Simulation summary

| crystal | space group | system | functional | result |
|---|---|---|---|---|
| Ta-Cr-Rh compound Ta5Cr4Rh | P4/mmm | - | r2SCAN | states at Fermi level with spin-orbit coupling 0.59 per eV per atom; cohesive energy with spin-orbit coupling 5.75 eV/atom |
| Ba-Ag-Zn compound Ba4AgZn3 | Pmm2 | - | r2SCAN | unscreened plasma energy of free electrons 2.67 eV; least unscreened plasma energy over polarisations 1.79 eV; lowest plasmon 7.83 eV; plasmonic quality −ε1/ε2 at 633 nm 0.68; sunlight absorbed by an opaque piece 40 %; daylight through a 10 nm film 43 % |
| Mg-Ir compound Mg13Ir3 | R-3c | (10-11)-oriented surface, terminated by half a plane of Mg over Mg, Ir, 3 Mg, Ir, Mg, 2 Mg, Mg, Mg2Ir, Mg and 2 Mg | r2SCAN | work function 3.65 eV |
| Pd-In-Al compound Pd4InAl3 | R3 | - | r2SCAN | interband ε2 (3 eV) 13; interband ε2 (5 eV) 6.3 |